Q: What does r2SCAN give for CeMo2Si2C in P4/mmm?
A: The volume is 16 Å³/atom.